First-principles data

Crystal & Space group & Theory & Remark & Total spin moment [μB per formula unit] \\
\hline
Hf2GaSbTe2 & #115 & r²SCAN+rVV10 & - & 0.00 \\
WBi intermetallic & #10 & r²SCAN+rVV10 & - & 0.00 \\
Cs2InAlF6 & Fm-3m & r2SCAN meta-GGA & - & 0.00 \\
Mn3Co3Sn2 intermetallic & #115 & revTPSS & another spin order may be lower & 12.56 \\
VBr2Cl & Ama2 & HSE12 & another spin order may be lower & 2.0 \\
YbMn2Sb2 & P-3m1 & PBEsol+SOC & not the ground state; 4f moments left out & 9.07 \\
Cs3PoF8 & I-42m & r2SCAN meta-GGA & - & 1.00 \\
Hf2W3Al intermetallic & #194 & r2SCAN meta-GGA & - & 0.00 \\
NiReO4 & P21/c & r2SCAN meta-GGA & - & 1.33 \\
Ga24In8O47Te & #1 & HSE06 hybrid DFT & - & 0.00 \\
Pd4AgHg3 intermetallic & #65 & r2SCAN meta-GGA & - & 0.00 \\
NaCdF3 (sodium cadmium fluoride) & #161 & r²SCAN+rVV10 & - & 0.00 \\
Zr4Mn2Ge5 (zirconium manganese germanide) & #72 & r2SCAN meta-GGA & - & 0.00 \\
Mn3TiO8 & P-1 & r²SCAN+U & the magnetic order is undecided & 7.00 \\
TaVO4 (tantalum vanadium oxide) & #65 & DFT-LDA & other calculations of this phase find no net moment & 1.87 \\
MgCaSbCl & #166 & r²SCAN+rVV10 & - & 0.00 \\